Computed values

| Formula | Symmetry | Method | Result |
|---|---|---|---|
| C14H20Br2O2 | P2_1/c | r2SCAN+rVV10 | number of 4p electrons per bromine atom in filled states 5.0; normalized first moment of the occupied Br 4p projected density of states about the VBM -2.89 eV |
| Rh3Zn5 | Cmmm | r²SCAN | number of 4d electrons per rhodium atom in filled states 8.8; occupied Rh 4d band centre relative to EF -2.41 eV; number of 3d electrons per zinc atom in filled states 10; occupied Zn 3d band centre relative to EF -7.44 eV |
| CaCuAu4Zn2 | R-3m | r²SCAN | number of 3d electrons per copper atom in filled states 9.8; occupied Cu 3d band centre relative to EF -2.59 eV; number of 5d electrons per gold atom in filled states 9.8; occupied Au 5d band centre relative to EF -4.80 eV; number of 3d electrons per zinc atom in filled states 10; occupied Zn 3d band centre relative to EF -7.64 eV |
| MgCoGa5 | P4/mmm | r²SCAN | number of 3d electrons per cobalt atom in filled states 8.0; occupied Co 3d band centre relative to EF -1.80 eV; number of 4s electrons per gallium atom in filled states 1.2; occupied Ga 4s band centre relative to EF -6.52 eV; number of 4p electrons per gallium atom in filled states 2.2; occupied Ga 4p band centre relative to EF -4.09 eV |
| CsHg2MnBr8 | P-1 | r2SCAN+U+rVV10 | number of 4p electrons per bromine atom in filled states 5.5; normalized first moment of the occupied Br 4p projected density of states about the VBM -1.77 eV |
| Lu13Ni6In | R-3m | r²SCAN | number of 5s electrons per indium atom in filled states 1.1; occupied In 5s band centre relative to EF -6.02 eV; number of 5p electrons per indium atom in filled states 2.6; occupied In 5p band centre relative to EF -2.01 eV |
| trinickel tetraselenide (Ni3Se4) | P-1 | r²SCAN | number of 3d electrons per nickel atom in filled states 8.6; occupied Ni 3d band centre relative to EF -2.52 eV; number of 4p electrons per selenium atom in filled states 4.5; occupied Se 4p band centre relative to EF -3.92 eV |
| NaBiSi2O6 | C2/c | r²SCAN | number of 6s electrons per bismuth atom in filled states 1.7; normalized first moment of the occupied Bi 6s projected density of states about the VBM -7.84 eV; number of 6p electrons per bismuth atom in filled states 1.3; normalized first moment of the occupied Bi 6p projected density of states about the VBM -3.79 eV; number of 3p electrons per silicon atom in filled states 0.9; normalized first moment of the occupied Si 3p projected density of states about the VBM -4.71 eV |
| Mn5CrO8 | C2/m | r2SCAN+U | number of 3d electrons per manganese atom in filled states 5.0; normalized first moment of the occupied Mn 3d projected density of states about the VBM -3.29 eV; number of 3d electrons per chromium atom in filled states 4.1; normalized first moment of the occupied Cr 3d projected density of states about the VBM -2.39 eV; number of 2p electrons per oxygen atom in filled states 5.1; normalized first moment of the occupied O 2p projected density of states about the VBM -3.94 eV |
| Ba2InO3I | P4/nmm | r2SCAN+rVV10 | number of 5p electrons per barium atom in filled states 5.9; normalized first moment of the occupied Ba 5p projected density of states about the VBM -10.86 eV; number of 5s electrons per indium atom in filled states 0.6; normalized first moment of the occupied In 5s projected density of states about the VBM -4.91 eV; number of 5p electrons per indium atom in filled states 0.8; normalized first moment of the occupied In 5p projected density of states about the VBM -2.74 eV |
| RhSbTe | Pca2_1 | r²SCAN | number of 5s electrons per tellurium atom in filled states 1.8; normalized first moment of the occupied Te 5s projected density of states about the VBM -11.64 eV; number of 5p electrons per tellurium atom in filled states 4.1; normalized first moment of the occupied Te 5p projected density of states about the VBM -3.40 eV |
| BaSr11Al4O16F4 | P422 | r²SCAN | number of 5p electrons per barium atom in filled states 5.9; normalized first moment of the occupied Ba 5p projected density of states about the VBM -10.87 eV; number of 3p electrons per aluminum atom in filled states 0.7; normalized first moment of the occupied Al 3p projected density of states about the VBM -2.56 eV; number of 2p electrons per oxygen atom in filled states 5.3; normalized first moment of the occupied O 2p projected density of states about the VBM -1.59 eV |
| Ag4In2Ga5 | Immm | r²SCAN | number of 4s electrons per gallium atom in filled states 1.3; occupied Ga 4s band centre relative to EF -6.08 eV; number of 4p electrons per gallium atom in filled states 2.1; occupied Ga 4p band centre relative to EF -3.70 eV |
| HfPt5Ge | P4/mmm | r²SCAN | number of 4p electrons per germanium atom in filled states 2.9; occupied Ge 4p band centre relative to EF -5.37 eV |
| silicon(IV) oxide (SiO2) | I-4 | r²SCAN | number of 3p electrons per silicon atom in filled states 0.9; normalized first moment of the occupied Si 3p projected density of states about the VBM -4.45 eV; number of 2p electrons per oxygen atom in filled states 5.2; normalized first moment of the occupied O 2p projected density of states about the VBM -2.58 eV |
| Ni2AuIn | Fm-3m | r²SCAN | number of 3d electrons per nickel atom in filled states 9.0; occupied Ni 3d band centre relative to EF -1.39 eV; number of 5d electrons per gold atom in filled states 9.6; occupied Au 5d band centre relative to EF -5.06 eV; number of 5s electrons per indium atom in filled states 1.3; occupied In 5s band centre relative to EF -6.58 eV |